| crystal | space group | case | method | result |
|---|---|---|---|---|
| RbMnSe2 | I-4m2, No. 119 | (100)-oriented surface, 7.9 Å thick layer | HSE06 | calculated band gap 0.00 eV |
| Sr2MgPd3Al4 | P-4m2, No. 115 | - | r2SCAN | CIE L* 88; redness (a*) -3; CIELAB b* 13; colour coordinate C* (CIELAB) 14 |